{"formula": "cotunnite-type BaH2", "case": "at 300 K", "xc": "r2SCAN meta-GGA", "κ_lat (a axis) [W m-1 K-1]": 5.2, "b-axis lattice thermal conductivity [W m-1 K-1]": 5.8, "phonon thermal conductivity parallel to c [W m-1 K-1]": 5.4}
{"formula": "Cd2 Mg1 O4 Zn1", "sg": "Imma", "case": "at 300 K", "xc": "r2SCAN meta-GGA", "κ_lat (a axis) [W m-1 K-1]": 5.3, "b-axis lattice thermal conductivity [W m-1 K-1]": 5.0, "phonon thermal conductivity parallel to c [W m-1 K-1]": 4.7}
{"formula": "La2 O5 S2 Zr2", "sg": "I4/mmm", "case": "at 300 K", "xc": "r2SCAN meta-GGA", "lattice contribution to the thermal conductivity [W m-1 K-1]": 7.6, "lattice thermal conductivity without isotope scattering [W m-1 K-1]": 7.6, "lattice thermal conductivity at a grain size of 100 nm [W m-1 K-1]": 4.6, "lattice thermal diffusivity [mm²/s]": 3.9, "volumetric specific heat at constant volume [MJ/(m³ K)]": 1.93, "anharmonic linewidth/frequency (heat-capacity-weighted, %)": 2.2}
{"formula": "Li3AlMo2O6(AsO4)2", "sg": "P-1", "case": "at 300 K", "xc": "r2SCAN meta-GGA", "κ_lat (a axis) [W m-1 K-1]": 2.0, "b-axis lattice thermal conductivity [W m-1 K-1]": 2.2, "phonon thermal conductivity parallel to c [W m-1 K-1]": 1.6}
{"formula": "Al3O3N", "sg": "R-3m", "case": "at 600 K", "xc": "r2SCAN meta-GGA", "κ_lat (a axis) [W m-1 K-1]": 17, "b-axis lattice thermal conductivity [W m-1 K-1]": 17, "phonon thermal conductivity parallel to c [W m-1 K-1]": 19}
{"formula": "In1 Ir2 Sb1 Ta2", "sg": "I-42d", "case": "at 300 K", "xc": "r2SCAN meta-GGA", "κ_lat (a axis) [W m-1 K-1]": 17, "b-axis lattice thermal conductivity [W m-1 K-1]": 17, "phonon thermal conductivity parallel to c [W m-1 K-1]": 15}
{"formula": "Cl1 Gd1 O4 S1", "sg": "P2_1/c", "case": "at 300 K", "xc": "r2SCAN meta-GGA", "phonon thermal conductivity parallel to c [W m-1 K-1]": 1.1}
{"formula": "wurtz-stannite AgCd2GaS4", "case": "at 300 K", "xc": "r2SCAN meta-GGA", "κ_lat (a axis) [W m-1 K-1]": 1.9, "b-axis lattice thermal conductivity [W m-1 K-1]": 1.7, "phonon thermal conductivity parallel to c [W m-1 K-1]": 1.9}
{"formula": "Fe1 Ga2 Se4", "sg": "P-42m", "case": "at 600 K", "xc": "r2SCAN meta-GGA", "lattice contribution to the thermal conductivity [W m-1 K-1]": 5.1, "lattice thermal conductivity without isotope scattering [W m-1 K-1]": 5.2, "lattice thermal conductivity at a grain size of 100 nm [W m-1 K-1]": 3.2, "lattice thermal diffusivity [mm²/s]": 3.1, "volumetric specific heat at constant volume [MJ/(m³ K)]": 1.68, "anharmonic linewidth/frequency (heat-capacity-weighted, %)": 1.6}
{"formula": "Ge1 Te4 Zn2", "sg": "I-42m", "case": "at 300 K", "xc": "r2SCAN+rVV10", "lattice contribution to the thermal conductivity [W m-1 K-1]": 4.5, "lattice thermal conductivity without isotope scattering [W m-1 K-1]": 4.6, "lattice thermal conductivity at a grain size of 100 nm [W m-1 K-1]": 2.4, "lattice thermal diffusivity [mm²/s]": 3.4, "volumetric specific heat at constant volume [MJ/(m³ K)]": 1.32, "anharmonic linewidth/frequency (heat-capacity-weighted, %)": 1.1}
{"formula": "Ir3 Sn7", "sg": "Im-3m", "case": "at 300 K", "xc": "r2SCAN meta-GGA", "remark": "metallic, and in good metals electrons carry most of the heat; the lattice part leaves out scattering by electrons, so may be too high", "lattice contribution to the thermal conductivity [W m-1 K-1]": 4.0, "lattice thermal conductivity without isotope scattering [W m-1 K-1]": 4.1, "lattice thermal conductivity at a grain size of 100 nm [W m-1 K-1]": 2.7, "lattice thermal diffusivity [mm²/s]": 2.1, "volumetric specific heat at constant volume [MJ/(m³ K)]": 1.91, "anharmonic linewidth/frequency (heat-capacity-weighted, %)": 1.2}
{"formula": "half-Heusler GdPdBi", "case": "at 600 K", "xc": "r2SCAN+rVV10", "lattice contribution to the thermal conductivity [W m-1 K-1]": 3.1, "lattice thermal conductivity without isotope scattering [W m-1 K-1]": 3.1, "lattice thermal conductivity at a grain size of 100 nm [W m-1 K-1]": 2.3, "lattice thermal diffusivity [mm²/s]": 1.9, "volumetric specific heat at constant volume [MJ/(m³ K)]": 1.65, "anharmonic linewidth/frequency (heat-capacity-weighted, %)": 1.9}
{"formula": "scheelite SrWO4", "sg": "I4_1/a", "case": "at 300 K", "experiment": "thermal conductivity 3 W/(m K) (single crystal, 298 K)", "xc": "r2SCAN meta-GGA", "lattice contribution to the thermal conductivity [W m-1 K-1]": 3.1, "lattice thermal conductivity without isotope scattering [W m-1 K-1]": 3.1, "lattice thermal conductivity at a grain size of 100 nm [W m-1 K-1]": 2.4, "lattice thermal diffusivity [mm²/s]": 1.4, "volumetric specific heat at constant volume [MJ/(m³ K)]": 2.16, "anharmonic linewidth/frequency (heat-capacity-weighted, %)": 2.2}
{"formula": "InMoO4", "sg": "P21/c", "case": "at 600 K", "xc": "r2SCAN+U", "lattice contribution to the thermal conductivity [W m-1 K-1]": 3.0, "lattice thermal conductivity without isotope scattering [W m-1 K-1]": 3.0, "lattice thermal conductivity at a grain size of 100 nm [W m-1 K-1]": 2.5, "lattice thermal diffusivity [mm²/s]": 0.95, "volumetric specific heat at constant volume [MJ/(m³ K)]": 3.19, "anharmonic linewidth/frequency (heat-capacity-weighted, %)": 3.9}
{"formula": "Sr2NiMoO6", "sg": "I4/m", "case": "at 600 K", "xc": "r2SCAN+U", "lattice contribution to the thermal conductivity [W m-1 K-1]": 1.6, "lattice thermal conductivity without isotope scattering [W m-1 K-1]": 1.6, "lattice thermal conductivity at a grain size of 100 nm [W m-1 K-1]": 1.5, "lattice thermal diffusivity [mm²/s]": 0.50, "volumetric specific heat at constant volume [MJ/(m³ K)]": 3.18, "anharmonic linewidth/frequency (heat-capacity-weighted, %)": 8.0}
{"formula": "Li2 Nb1 O4 Ta1", "sg": "P-6m2", "case": "at 300 K", "xc": "r2SCAN meta-GGA", "lattice contribution to the thermal conductivity [W m-1 K-1]": 20, "lattice thermal conductivity without isotope scattering [W m-1 K-1]": 20, "lattice thermal conductivity at a grain size of 100 nm [W m-1 K-1]": 15, "lattice thermal diffusivity [mm²/s]": 6.2, "volumetric specific heat at constant volume [MJ/(m³ K)]": 3.27, "anharmonic linewidth/frequency (heat-capacity-weighted, %)": 1.6}